First-principles data

Task: estimate the r²SCAN result for Hf3IrGa3 (Cmcm).
Answer: free-carrier plasma frequency 3.45 eV, Fermi-surface rms average of vF 4.02 ×10⁵ m/s, resistivity–mean free path product (ρλ) 18.2 ×10⁻¹⁶ Ω m², lowest plasma frequency ωp 2.72 eV, maximum plasma energy ħω_p 4.27 eV and ρλ along the most favorable axis 12.3 ×10⁻¹⁶ Ω m²

Q: What does r²SCAN give for YPdGe₂ (Cmcm, #63)?
A: The reflectance at 450 nm is 48 %, the reflectance at 550 nm is 55 %, the reflectance at 633 nm is 51 % and the reflectance at 650 nm is 52 %.

Task: estimate the HSE06 result for CsBa₂ReO₆ (P2₁/c, #14).
Answer: theoretical bandgap energy 3.49 eV

Task: estimate the r²SCAN+rVV10 result for Rb₂SrZn₂S₄ (C2/m, #12).
Answer: occupation n_4p per Rb atom 6.0, occupied Rb 4p band center relative to the valence band maximum -10.48 eV, occupation n_3d per Zn atom 10, occupied Zn 3d band center relative to the valence band maximum -6.23 eV, occupation n_3p per S atom 5.3 and occupied S 3p band center relative to the valence band maximum -1.73 eV

Q: What does GW (G0W0@r²SCAN) give for orthorhombic CaTiO3 (Pnma)?
A: The theoretical minimum vertical gap between the valence and conduction bands is 4.24 eV, the Z_VBM is 0.74 and the quasiparticle weight at the conduction band minimum is 0.74.
When CaTiO3 (Pnma) is measured, the smallest direct gap is 3.5 eV (orthorhombic perovskite, Gamma-Gamma, approximate).

Task: estimate the r²SCAN result for Be₂GeSiAs₄ (112) (I-4, #82) (remark: may be polar).
Answer: γ_surf 1.14 J m-2

Q: What does r²SCAN+D3(BJ) give for Sc4S4TeSe (C2/m)?
A: The hole effective mass (harmonic mean over directions) is 0.350 m₀.

Q: What does r²SCAN+U+rVV10 shifted to the HSE06 gap give for CsMgMnCl₆ (C2, #5)?
A: The real part of the refractive index at 589 nm with the electric field 28° off the a axis is 1.51, the n(589 nm) at 30° from c is 1.82 and the RI at 589 nm (along b) is 1.86.

Task: estimate the r²SCAN+rVV10 result for CsTa2S4 (Pnnm).
Answer: electronic density of states at the Fermi level N(EF) 0.33 per eV per atom

Q: What does r²SCAN give for Sr2MgRuO6 (R-3)?
A: The occupation n_4d per Ru atom is 5.4, the ruthenium 4d band centre (filled states only, Fermi level at zero) is -5.06 eV, the occupation n_2p per O atom is 5.1 and the oxygen 2p band centre (filled states only, Fermi level at zero) is -2.75 eV.

Task: estimate the r²SCAN result for amorphous Ga0.8Zr0.2O1.6 on SiGe3 (remark: a learned potential made the glass; this method failed its lab check).
Answer: dielectric film density 4.921 g/cm³ and electronic dielectric constant of the gate insulator 3.559

Task: estimate the r²SCAN result for a HfPd₃/Si(111) Schottky junction.
Answer: interfacial energy per unit area (γ_int) 0.80 J m-2

Q: What does r²SCAN give for Chevrel phase NpMo₆Se₈?
A: The enthalpy of formation is -0.82 eV/atom.

Task: estimate the HSE06 result for W₂IrNi (Pmm2, #25) (-3% uniaxial deformation along [100]).
Answer: frequency of the lowest Γ-point optical mode (negative values denote imaginary frequencies) 88.20 cm⁻¹

Task: estimate the r²SCAN result for V₂ZnC (R3m, #160).
Answer: unscreened free-carrier plasma energy ħω_p 2.08 eV, energy of the lowest-lying plasmon 13.52 eV, αs (opaque sample) 45 %, visible transmittance T_vis at a film thickness of 10 nm 21 %, width of the energy range where the principal components of Re ε differ in sign 0.00 eV and interband ε2 averaged over 800–2500 nm 38

Q: What does r²SCAN and r²SCAN+rVV10 give for Cd3ZnTe4 (I-42m) (remark: signs depend on the cell's orientation)?
A: The linear electrooptic coefficient r41 (ionic term) is 0.59 pm/V and the linear electrooptic coefficient r63 (ionic term) is 0.58 pm/V.

Q: What does r²SCAN+rVV10 and r²SCAN give for Mg₃BiSb (P3m1, #156)?
A: The electron Fröhlich parameter αe is 0.431, the e⁻ polaron binding energy is 11 meV, the electron polaron effective mass is 0.20 m₀, the αh is 0.592, the hole polaron binding energy is 15 meV and the polaron mass for holes is 0.25 m₀.

Task: estimate the r²SCAN+rVV10 result for Sn-119 Moessbauer spectrometry of InSnVCl₆ (P312, #149).
Answer: tin isomer shift referenced to SnO₂ or CaSnO₃ 4.21 mm/s, tin quadrupole splitting Δ -0.30 mm/s, main component Vzz of the EFG tensor at Sn 3.63 ×10²¹ V/m² and Sn-site field-gradient asymmetry parameter 0.00

Q: What does r²SCAN give for Mg₅PdAu₂Sn₂ (P4/mbm, #127)?
A: The enthalpy of formation is -0.38 eV/atom.

Q: What does r²SCAN give for LaNiRhSnP (P4/nmm, #129)?
A: The reflectance at 450 nm is 44 %, the reflectance at 550 nm is 44 %, the reflectance at 633 nm is 46 % and the reflectance at 650 nm is 47 %.

Task: estimate the BLYP result for ZnCN₂ (I-42d, #122) (uniaxial [110] strain of -1.5%, laterally clamped).
Answer: theoretical minimum direct energy gap 3.989 eV

Q: What does r²SCAN shifted to the HSE06 gap + SOC give for Tl₂UO₂S₂ (C2/m, #12)?
A: The theoretical energy difference ΔE (absorption onset minus band gap) is 0.51 eV, the threshold energy for direct absorption of 10 per micrometer is 2.45 eV, the direct absorption coefficient at 589 nm is 1.7 per μm and the limiting efficiency of a 0.5-micrometre-thick solar cell based on the direct absorption spectrum is 15.3 %.

Task: estimate the r²SCAN result for Cr₂Ru₅Ir (Amm2, #38).
Answer: modulus of rigidity 159 GPa, elastic modulus (E) 395 GPa, ν 0.24, calculated density 12.3 g/cm³, bulk modulus 258 GPa and universal anisotropy 0.06

Task: estimate the r²SCAN+rVV10 result for SrZnF₄(001) grown on GaAs(100).
Answer: ideal work of separation 0.805 J m-2, shortest nearest-neighbor distance across the interface 2.09 angstrom and interface dipole (ID) -1.84 eV